DFT results

formula, symmetry, system, method, remark, maximum S²σ/τ at 300 K [×10¹⁰ W/(m K² s)], maximum S²σ/τ at 600 K [×10¹⁰ W/(m K² s)], maximum S²σ/τ at 900 K [×10¹⁰ W/(m K² s)]
LiUO2(AsO4)·4H2O, P4/n, electrons, HSE06 + spin-orbit coupling, "The electrons are so heavy that they may hop rather than move in bands, which the calculation assumes", 0.55, 0.54, 0.48